First-principles data

Crystal & Space group & System & Functional & Remark & Result \\
\hline
calcium silver antimonide CaAgSb & Pnma & - & HSE06+SOC & - & σ_cc/τ at zero doping and T = 600 K 0.17 ×10¹⁸ per Ω m s; σ_cc/τ at zero doping and T = 900 K 0.89 ×10¹⁸ per Ω m s \\
Ca-Ag-Al compound Ca2Ag5Al5 & Pmmm & - & DFT-r2SCAN & - & Ca 3d partial density of states at the Fermi level per eV per Ca atom 0.43; Ag 4d partial density of states at the Fermi level per eV per Ag atom 0.052; Al 3p partial density of states at the Fermi level per eV per Al atom 0.37 \\
paracelsian-type SrGa2Si2O8 & - & Ga antisite on the Si site, site 4e at 0.06 0.08 0.74, in the growth that favours it most & r2SCAN with HSE06 band edges & further charges may be stable & charge-state 0 formation energy (E_F at the VB maximum) 1.97 eV; charge-state -1 formation energy (E_F at the VB maximum) 4.09 eV \\
C18H10Cl8CuF4N2S2 & P-1 & (001) surface, outermost layer Cl (out of CCl), subsurface H, H (out of CH), CuC (out of CuC2), C (out of CH), N and C, from the bulk band edges & DFT-HSE06 & - & surface electron affinity (EA) 3.9 eV \\